DFT results

PET-OMat-S (machine-learned potential) gives Cu3AsS4 (Pmn21) a cell volume V of 297.5 Å³, a number of formula units Z of 2 and a volume per atom of 18.59 Å³.